Simulation summary

hexagonal MoSTe (P63mc) was studied in r2SCAN+rVV10, where its sulfur electric field gradient (Vzz) equals -4.77 ×10²¹ V/m², its asymmetry parameter of the electric field gradient at S equals 0.00, its S NQCC (absolute value) equals 8.00 MHz and its highest ν_NQR(S) equals 4.00 MHz. Within r2SCAN+U, Ba2Sr2Ni8V7MoO32 (P1) is found to have a modulus of rigidity of 49 GPa and an elastic modulus (E) of 127 GPa. monoclinic Co3FeO8 (Cc) was studied in r2SCAN+U, where its C44 equals 47.6 GPa, its C55 equals 59.1 GPa, its C66 equals 96.1 GPa, its C15 equals 1.6 GPa, its C25 equals -7.6 GPa and its C35 equals -3.5 GPa. Within r²SCAN, tetragonal CuPSiZr (P4/nmm) is found to have a partial DOS of Zr 4d states at EF per eV and Zr atom of 0.26, a partial DOS of Cu 3d states at EF per eV and Cu atom of 0.037, a partial DOS of Si 3p states at EF per eV and Si atom of 0.11 and a partial DOS of P 3p states at EF per eV and P atom of 0.088. Sc4Se5S (C2/m) (at 300 K) was studied in r²SCAN, where its median group velocity of heat-carrying phonons along the direction of highest thermal conductivity equals 1.7 km/s and its median lifetime of heat-carrying phonons along the direction of highest thermal conductivity equals 11 ps. Within r²SCAN, the Mössbauer signal from 99Ru nuclei in orthorhombic MnPtRuV (Pmmm) is found to have a Ru Mössbauer isomer shift with respect to ruthenium metal of -0.13 mm/s, a Ru quadrupole coupling constant of -0.42 mm/s, a ruthenium electric field gradient (Vzz) of -5.37 ×10²¹ V/m² and an asymmetry parameter of the electric field gradient at Ru of 0.58. Within PET-OMat-S (machine-learned potential), monoclinic Al4CoCu4Ni (Cm) is found to have a volume per atom of 13.3 Å3/atom. The C-F pair (C_{Ga}–F_{i}) in gallium mononitride was studied in r²SCAN (remark: C_Ga–F_i(+2) can rearrange into a lower defect; C_Ga–F_i can rearrange into a lower defect), where its (+2/+1) defect level above the top of the valence band equals -0.52 eV. Within r²SCAN, tetragonal Si2TaTiY2 (P-4m2) is found to have a bulk modulus B0 of 102 GPa. Within r2SCAN+rVV10, trigonal Cs2Dy2SSe3 (P3m1) is found to have a nearest-neighbour bond length d(Dy–S) of 2.79 Å, a nearest-neighbour bond length d(Dy–Se) of 2.87 Å, a nearest-neighbour bond length d(Cs–S) of 3.48 Å and a nearest-neighbour bond length d(Cs–Se) of 3.54 Å. Within r2SCAN+U, tetragonal AgO12Pu3Rb4 (I4/m) is found to have a distance to the convex hull of 3 meV/atom and a crystal density of 7.07 g cm⁻³. Within r2SCAN+rVV10 with HSE06 band edges, cubic LaAlO3(110) on top of GaP(110) is found to have a valence-band edge of LaAlO3 above that of GaP of -3.41 eV and a conduction-band edge of LaAlO3 above that of GaP of -0.751 eV.